First-principles data

N12 gives fluorite calcium fluoride a cell volume (12 atoms) of 157.8 Å³ and a volume per atom of 13.15 Å³. r2SCAN gives LaWN3 (lanthanum tungsten nitride) (space group No. 38) a cell volume (20 atoms) of 264.6 Å³ and a volume per atom of 13.23 Å³. r2SCAN gives BaScAuTe3 (space group Cmcm) a cell volume of 736.9 Å³ and a number of formula units Z of 4. PBE0 gives double perovskite Ca2InNbO6 a cell volume of 248.8 Å³, a number of atoms in the cell of 20 and a volume per atom of 12.44 Å³. r2SCAN gives FeScAlVN4 (space group No. 7) a cell volume of 176.6 Å³ and a number of formula units Z of 2. SevenNet-0 (machine-learned potential) gives Nb2B (space group P-3m1) a cell volume of 44.98 Å³ and a number of formula units Z of 1. PBE gives Fe3Co4Si (space group No. 229) a cell volume of 181.0 Å³, a number of formula units Z of 2 and a volume per atom of 11.31 Å³. r2SCAN predicts that Ti3Pd3GeSi2 (space group No. 189) has a cell volume (Z = 1) of 135.7 Å³. r2SCAN gives In4B2As3Sb3 (space group No. 156) a cell volume (12 atoms) of 320.5 Å³. r2SCAN+rVV10 predicts that Ba2Mg2As2S (space group No. 166) has a cell volume (hexagonal axes, Z = 3) of 596.6 Å³ and a volume per atom of 28.41 Å³. HSEsol predicts that In2BrCl (space group No. 38) has a cell volume of 237.7 Å³ and a number of formula units Z of 2. r2SCAN predicts that Ca2NiN2 (space group No. 139) has a cell volume of 152.8 Å³ and a number of formula units Z of 2. rVV10 gives AuScO2 (space group P4/mmm) a cell volume (4 atoms) of 59.25 Å³. AM05 predicts that V3Mn (space group No. 65) has a cell volume (8 atoms) of 97.27 Å³. rev-vdW-DF2 predicts that GeBiSbTe4 (space group R3m) has a cell volume (hexagonal axes, Z = 3) of 665.8 Å³. HSE06 predicts that Mg2MnNb2O8 (space group No. 15) has a cell volume (52 atoms) of 590.7 Å³ and a volume per atom of 11.36 Å³. r2SCAN predicts that Mg2AgAu4 (space group No. 139) has a cell volume (14 atoms) of 262.8 Å³. rVV10 gives TeSe3O8 (space group No. 6) a cell volume of 178.8 Å³, a number of atoms in the cell of 12 and a volume per atom of 14.90 Å³. SG4 predicts that Mg2La3In (space group No. 65) has a cell volume (Z = 2) of 357.7 Å³ and a volume per atom of 29.81 Å³. PBEsol predicts that ordered Ga0.75Al0.25As (space group No. 156) has a cell volume of 184.0 Å³ and a number of atoms in the cell of 8. r2SCAN gives Zr3CoZn2 (space group No. 123) (remark: not the ground state; doubtful) a cell volume (6 atoms) of 104.8 Å³. HSE12s predicts that BaC2 (space group C2/c) has a cell volume of 277.5 Å³ and a number of formula units Z of 4. r2SCAN gives MgZr2ScRu2 (space group No. 139) a cell volume (24 atoms) of 455.0 Å³ and a volume per atom of 18.96 Å³. revPBE+D3 gives α-Ce3Al a cell volume of 187.7 Å³ and a number of formula units Z of 2. LDA predicts that CrB-type ThIr has a cell volume of 179.9 Å³ and a number of atoms in the cell of 8. r2SCAN gives V3CoIr6 (space group No. 11) a cell volume of 270.6 Å³, a number of atoms in the cell of 20 and a volume per atom of 13.53 Å³. MEAM (force field) gives L12 FePd3 a cell volume (Z = 1) of 56.92 Å³. optB86b-vdW gives Y2GeI2 (space group R-3m) a cell volume (hexagonal axes) of 480.0 Å³ and a number of formula units Z of 3. r2SCAN+rVV10 gives PbGeTeSe (space group No. 160) a cell volume (hexagonal axes, 12 atoms) of 341.2 Å³. PET-OMAD-S (machine-learned potential) predicts that Zr3NbN4 (space group No. 65) has a cell volume (16 atoms) of 183.1 Å³. r2SCAN+rVV10+SOC gives Ge3Si4C7 (space group No. 160) a cell volume (hexagonal axes, 42 atoms) of 460.1 Å³. PET-OMat-S (machine-learned potential) gives Na2LiI3Br6 (space group No. 12) a cell volume of 891.2 Å³, a number of formula units Z of 2 and a volume per atom of 37.13 Å³.